Crystal  Symmetry  Case  Functional  Remark  ΔE_sub [eV]
chalcopyrite cadmium tin diarsenide  -  Mn incorporated on the Cd sublattice, site fraction 1/8  PET-OMat-S (machine-learned potential)  -  0.52
Cu3AsS4  I-42m  Mo substituting for As, 1 in 4  LDA  doubtful: it includes the strain energy of another functional's geometry  -1.39
Zr2MoB6  P6/mmm  Sc substituting for Zr, 1 in 12  PBEsol  -  -0.23
monoclinic Ga5AlN4As2  Cm  Sb incorporated on the N sublattice (site 2 of 4), site fraction 1/12  LDA  doubtful: it includes the strain energy of another functional's geometry  1.52